| Compound | Symmetry | Case | Theory | Remark | Result |
|---|---|---|---|---|---|
| NiPt3Al2 | Cmmm | - | r2SCAN | - | elastic constant C11 319 GPa; elastic constant C12 178 GPa; elastic constant C13 187 GPa; elastic constant C22 328 GPa; elastic constant C23 168 GPa; elastic constant C33 295 GPa |
| RbFeSeS | Immm | - | r²SCAN+rVV10 | - | computed direct gap Eg^dir 1.42 eV |
| Rb2K3AgBr6 | C2/m | - | HSE06 | - | computed energy band gap 4.27 eV |
| a-ZnSnO3 | - | interstitial fluorine, ⟨…⟩ over sites | HSE06 | this method missed its lab check; a learned potential made the glass; only 3 of 6 sites gave a value | 0 → -1 charge transition level above the valence band top, atoms fixed in the relaxed structure of charge state 0 2.50 eV; vertical defect level below Ec, charge state 0 to -1 0.03 eV |